crystal  space group  case  method  ΔEf [eV]
GaPt6Tb2  C2/m  neutral Tb-site vacancy, Tb-rich chemical potentials  r2SCAN  5.0